According to r2SCAN+rVV10, CuVP2Se6 (P1) (remark: the magnetic order is undecided) has a net magnetic moment per formula unit of 2.0 μB.

At the r2SCAN level, Mg2CdTeSe2 (Cmc2_1) shows a magnetic moment per formula unit of 0.00 μB.

According to r2SCAN, Mg2ZrAu (P4/mmm) (remark: the magnetic order is undecided) has a total magnetic moment of 0.00 μB per formula unit.

At the vdW-DF-cx level, SbSe2 (C2/m) shows a net magnetic moment of 0.00 μB per formula unit.

At the r2SCAN+U level, Ti2WO6 (P-42_1m) shows a total magnetic moment of 0.00 μB/formula unit.

According to r2SCAN, HfTi7 (Im-3m) has a net magnetic moment of 0.00 μB/formula unit.

At the PBEsol level, LuRuIr2B4 (P21/m) shows a net magnetic moment of 0.00 μB/formula unit.

According to r2SCAN, SrCo3P2 (C2/m) has a total spin moment of 0.17 μB per formula unit.